DFT results

DFT-r2SCAN gives the (111) surface of YPt3P in P4mm (remark: on the Pt side of (111), S next to Pt and Y, H to Pt) a final-state energy for H₂S dissociation onto adjacent sites (r2SCAN) of -1.47 eV.